| crystal | symmetry | theory | result |
|---|---|---|---|
| BaLaGaO4 | P21/m | DFT-r2SCAN | average Bader charge of Ba 1.61 e; average Bader charge of La 2.11 e; average Bader charge of Ga 1.80 e; average Bader charge of O -1.38 e |
| LiZn2Mn3O8 | C2/m, no. 12 | r2SCAN+U | average Bader charge of Li 0.90 e; average Bader charge of Zn 1.36 e; average Bader charge of Mn 1.95 e; average Bader charge of O -1.18 e |
| SrLaScO4 | I4mm, no. 107 | DFT-r2SCAN | average Bader charge of Sr 1.58 e; average Bader charge of La 2.10 e; average Bader charge of Sc 2.04 e; average Bader charge of O -1.43 e |
| TlGa2F9 | P321, no. 150 | DFT-r2SCAN | average Bader charge of Tl 2.03 e; average Bader charge of Ga 2.24 e; average Bader charge of F -0.72 e |
| Mn3Cr4CmO12 | Im-3, no. 204 | r2SCAN+U | average Bader charge of Mn 1.80 e; average Bader charge of Cr 1.89 e; average QTAIM charge on Cm 2.15 e; average Bader charge of O -1.26 e |
| MgAu2F8 | I-4, no. 82 | DFT-r2SCAN | average Bader charge of Mg 1.82 e; average Bader charge of Au 1.56 e; average Bader charge of F -0.62 e |
| C16H22Fe3N2O20P4 | P-1 | r2SCAN+rVV10 | average Bader charge of N -1.35 e; average Bader charge of H 0.35 e; average Bader charge of Fe 1.54 e; average Bader charge of C 0.26 e; average Bader charge of P 3.61 e; average Bader charge of O -1.40 e |
| Mg2Mn3VS8 | C2/m, no. 12 | DFT-r2SCAN | average Bader charge of Mg 1.68 e; average Bader charge of Mn 1.36 e; average Bader charge of V 1.60 e; average Bader charge of S -1.13 e |
| Nb2VCo3 | P63/mmc | DFT-r2SCAN | average Bader charge of Nb 0.86 e; average Bader charge of V 0.70 e; average Bader charge of Co -0.81 e |
| Fr2CuBrCl6 | I4/mmm, no. 139 | r2SCAN+rVV10 | average Bader charge of Fr 0.90 e; average Bader charge of Cu 0.99 e; average Bader charge of Br 0.26 e; average Bader charge of Cl -0.51 e |
| Mg6Zn5Ga | Cmmm, no. 65 | DFT-r2SCAN | average Bader charge of Mg 1.54 e; average Bader charge of Zn -1.51 e; average Bader charge of Ga -1.73 e |
| Rb2AgMoBr6 | R-3m, no. 166 | r2SCAN+U+rVV10 | average Bader charge of Rb 0.88 e; average Bader charge of Ag 0.54 e; average Bader charge of Mo 1.52 e; average Bader charge of Br -0.64 e |
| KGd2CuSe4 | Cmcm | r2SCAN+rVV10 | average Bader charge of K 0.81 e; average Bader charge of Gd 1.84 e; average Bader charge of Cu 0.33 e; average Bader charge of Se -1.21 e |
| Sr3Pd16O32 | P-1, no. 2 | DFT-r2SCAN | average Bader charge of Sr 1.70 e; average Bader charge of Pd 1.43 e; average Bader charge of O -0.87 e |
| La2Pt4Zn3Ge | P-4m2 | DFT-r2SCAN | average Bader charge of La 1.71 e; average Bader charge of Pt -1.17 e; average Bader charge of Zn 0.36 e; average Bader charge of Ge 0.19 e |
| Sc4MgIr3 | R-3m | DFT-r2SCAN | average Bader charge of Sc 1.55 e; average Bader charge of Mg 1.41 e; average Bader charge of Ir -2.53 e |
| La2Sc3Sn4 | P21/c, no. 14 | DFT-r2SCAN | average Bader charge of La 1.37 e; average Bader charge of Sc 1.45 e; average Bader charge of Sn -1.77 e |
| Cs2LaU3O12 | R-3m, no. 166 | DFT-r2SCAN | average Bader charge of Cs 0.93 e; average Bader charge of La 2.25 e; average Bader charge of U 3.02 e; average Bader charge of O -1.10 e |
| K2MgCdSb2 | P-4m2, no. 115 | r2SCAN+rVV10 | average Bader charge of K 0.75 e; average Bader charge of Mg 1.55 e; average Bader charge of Cd 0.16 e; average Bader charge of Sb -1.61 e |
| Sc3RuIr2 | P-3m1, no. 164 | DFT-r2SCAN | average Bader charge of Sc 1.58 e; average Bader charge of Ru -1.18 e; average Bader charge of Ir -1.78 e |
| Cs2GeOSeS | C2/m, no. 12 | r2SCAN+rVV10 | average Bader charge of Cs 0.82 e; average Bader charge of Ge 1.73 e; average Bader charge of O -1.30 e; average Bader charge of Se -0.98 e; average Bader charge of S -1.08 e |
| In(SeH)Se | Cc | r2SCAN+rVV10 | average Bader charge of In 1.10 e; average Bader charge of H -0.04 e; average Bader charge of Se -0.53 e |
| Ba5ZnIn2 | Pbam, no. 55 | DFT-r2SCAN | average Bader charge of Ba 0.95 e; average Bader charge of Zn -1.40 e; average Bader charge of In -1.67 e |
| RbCa2Cl5 | Immm, no. 71 | r2SCAN+rVV10 | average Bader charge of Rb 0.88 e; average Bader charge of Ca 1.60 e; average Bader charge of Cl -0.82 e |
| Ca2PtB10 | Pbam, no. 55 | DFT-r2SCAN | average Bader charge of Ca 1.53 e; average Bader charge of Pt -0.70 e; average Bader charge of B -0.24 e |
| Ba2InBiSb | P21/m, no. 11 | r2SCAN+rVV10 | average Bader charge of Ba 1.28 e; average Bader charge of In 0.00 e; average Bader charge of Bi -1.04 e; average Bader charge of Sb -1.54 e |
| Cu2PdAsSe4 | I-4, no. 82 | DFT-r2SCAN | average Bader charge of Cu 0.45 e; average Bader charge of Pd 0.11 e; average Bader charge of As 0.53 e; average Bader charge of Se -0.39 e |
| Zn4SiS6 | Cc, no. 9 | DFT-r2SCAN | average Bader charge of Zn 0.99 e; average Bader charge of Si 2.78 e; average Bader charge of S -1.12 e |
| (NH4)3Ga2(PO4)3 | C2/c, no. 15 | DFT-r2SCAN | average Bader charge of N -1.20 e; average Bader charge of H 0.51 e; average Bader charge of Ga 2.09 e; average Bader charge of P 3.88 e; average Bader charge of O -1.53 e |
| Sr2AcPaN4 | P2/m, no. 10 | DFT-r2SCAN | average Bader charge of Sr 1.44 e; average Bader charge of Ac 1.93 e; average Bader charge of Pa 2.47 e; average Bader charge of N -1.82 e |
| La6GeAs2Se3 | C2/m, no. 12 | r2SCAN+rVV10 | average Bader charge of La 1.61 e; average Bader charge of Ge -1.89 e; average Bader charge of As -1.76 e; average Bader charge of Se -1.42 e |
| Sr3In3Al2 | Cmcm | DFT-r2SCAN | average Bader charge of Sr 1.31 e; average Bader charge of In -1.20 e; average Bader charge of Al -0.17 e |